Simulation summary

Formula, Symmetry, Case, Method, Result
Sc2GaAl, "Cmcm, No. 63", -, "PBEsol, harmonic", top-to-bottom frequency ratio of the lowest-lying gap in the PBEsol phonon spectrum (1 when there is no gap) 1; E_ZPE from PBEsol phonons 34.3 meV/atom; vibrational entropy at 298 K (PBEsol) 122.4 J/(mol K)
NiAs-type IrSb, -, element: Sb, "PBEsol, harmonic", top-to-bottom frequency ratio of the lowest-lying gap in the PBEsol phonon spectrum (1 when there is no gap) 1; E_ZPE from PBEsol phonons 22.8 meV/atom; vibrational entropy at 298 K (PBEsol) 82.0 J/(mol K); isochoric heat capacity at T = 298 K from harmonic lattice dynamics (DFT-PBEsol) 48.2 J/(mol K); PBEsol antimony phonon band center 144 cm^-1; PBEsol rms displacement of Sb along one axis at 298 K 0.071 Å